Computed values

Compound & Space group & Theory & Conventional cell volume [Å³] & Number of atoms in the cell \\
\hline
TiCr$_5$ & Cmmm, No. 65 & r²SCAN & 163.3 & 12 \\